DFT results

NaHgSe [C2/m] / DFT (r2SCAN) / unit cell volume 342.7 Å³ / number of formula units Z 4
Fe3Al5 [P4/mmm] / DFT (r2SCAN) / unit cell volume 97.81 Å³ / number of atoms in the cell 8
K2Ba3Cu2Sb2S10 [C2/m] / r2SCAN+rVV10 / unit cell volume 951.1 Å³ / number of formula units Z 2
BaSrInRh3O8 [R3m] / DFT-PBEsol / unit cell volume (hexagonal axes) 611.5 Å³ / number of atoms in the cell 42
YIrC2 [Amm2] / DFT (r2SCAN) / unit cell volume (Z = 2) 108.9 Å³ / volume per atom 13.61 Å³
NbV2B4 [Immm] / DFT (r2SCAN) / unit cell volume 127.8 Å³ / number of atoms in the cell 14 / volume per atom 9.130 Å³
Cd4SeTe3 [R-3m] / PET-MAD-S 1.6 (machine-learned potential) / unit cell volume (hexagonal axes) 644.6 Å³ / number of formula units Z 3
L12 Ni3Fe [Pm-3m] / SevenNet-l3i5 (machine-learned potential) / unit cell volume (4 atoms) 44.28 Å³ / volume per atom 11.07 Å³